Simulation summary

Formula & Space group & Method & EFG tensor eigenvalue Vzz for Co [×10²¹ V/m²] & Quadrupole asymmetry parameter for cobalt & Size of the Co NMR quadrupolar coupling CQ [MHz] & Frequency of the uppermost Co NQR line [MHz] \\
\hline
Fe5Co4 & #139 & r²SCAN & 1.04 & 0.81 & 10.5 & 2.10 \\